* Na2CuAsS4 (space group I-42m), cell parameters taken from Na2CuSbS4: GW (G₀W₀@HSE06) calculated energy band gap 2.40 eV
* Sc4RhPt2Zn (space group R-3m): r²SCAN calculated energy band gap 0.00 eV